Computed values

When BeZr6Cl12 (R-3) is calculated with DFT-r2SCAN, the electronic permittivity is 5.07, the lowest optical vibration at Γ is 70 cm⁻¹ and the highest vibration at Γ, with the longitudinal shift is 708 cm⁻¹.
We ran DFT-HSE06 on Li5InO4 (C2/m) and found that its calculated smallest direct gap is 3.917 eV.